Simulation summary

CuSc6Se3S2 in C2/m, No. 12
functional: DFT (r2SCAN)
plasma energy: 2.50 eV
√⟨v_F²⟩: 3.80 ×10⁵ m/s
ρλ: 30.9 ×10⁻¹⁶ Ω m²
minimum plasma energy ħω_p: 2.42 eV
largest principal value of ωp: 2.60 eV
product of bulk resistivity and mean free path (ρ0λ) along the optimal axis: 28.7 ×10⁻¹⁶ Ω m²

BiTeI in P21/m, I on Te's site, in equilibrium with the phases into which the crystal would decompose
functional: r²SCAN+rVV10 with HSE06 band edges
E_form (EF at midgap): 0.25 eV

Li2CaThTe4 (lithium calcium thorium telluride) in P2/m, No. 10
functional: r²SCAN+rVV10 shifted to the HSE06 gap
calculated absorption edge offset above Eg: 0.87 eV
photon energy hν at the 10 per micron onset of direct absorption: 2.71 eV
direct-transition absorption coefficient α(589 nm): 0.27 per μm
ideal PCE at 0.5 μm absorber thickness (direct transitions only): 11.3 %

UMn2Si2 (uranium manganese silicide) in I4/mmm, No. 139
functional: DFT (r2SCAN)
plasma energy: 1.79 eV
√⟨v_F²⟩: 2.39 ×10⁵ m/s
ρλ: 38.3 ×10⁻¹⁶ Ω m²
minimum plasma energy ħω_p: 1.64 eV
largest principal value of ωp: 1.85 eV
product of bulk resistivity and mean free path (ρ0λ) along the optimal axis: 35.1 ×10⁻¹⁶ Ω m²

C2H14B2N2 in P21/c, No. 14
functional: r²SCAN+rVV10
n(C 2p) per atom summed over filled states: 3.2
occupied C 2p band centre relative to the VBM: -3.88 eV
n(H 1s) per atom summed over filled states: 0.8
occupied H 1s band centre relative to the VBM: -3.49 eV
n(B 2p) per atom summed over filled states: 2.3
occupied B 2p band centre relative to the VBM: -1.31 eV

MnWP2 (manganese tungsten phosphide) in P63/mmc, No. 194
functional: WC
net magnetic moment μ: 0.38 μ_B/atom

Cs2ScTe3 in Cmcm
functional: r²SCAN+rVV10
CIELAB lightness: 49
CIELAB red-green coordinate a*: 6
color parameter b*: -6
colour coordinate C* (CIELAB): 9

Ag2AsPS4 in P1, No. 1, at 300 K
functional: r²SCAN+rVV10
50% thermal conductivity accumulation frequency at 100 nm grain size: 31 1/cm
90% thermal conductivity accumulation frequency at 100 nm grain size: 96 1/cm

Y4As2PS in P2/m, No. 10
functional: DFT (r2SCAN)
bulk elastic modulus: 88 GPa

C12H13NOS in P21
functional: r²SCAN+rVV10 shifted to the HSE06 gap
photon energy hν at the 1 per micron onset of direct absorption: 3.87 eV
calculated absorption edge offset above Eg: 0.04 eV
photon energy hν at the 10 per micron onset of direct absorption: 4.54 eV
direct-transition absorption coefficient α(589 nm): 0.00 per μm
ideal PCE at 0.5 μm absorber thickness (direct transitions only): 0.1 %

Mg3MnFe4Mo4O16 in P2, No. 3
functional: r²SCAN+U
mass per unit volume: 5.21 g/cc
formation energy ΔEcp relative to the most competing phases: 2 meV per atom

YBi3O4Se2 in Amm2, No. 38, +1% biaxial strain in the (001) plane, other dimensions held
functional: DFT (PBEsol)
remark: without LO-TO splitting
highest phonon wavenumber at q = 0 (without LO–TO splitting): 509 1/cm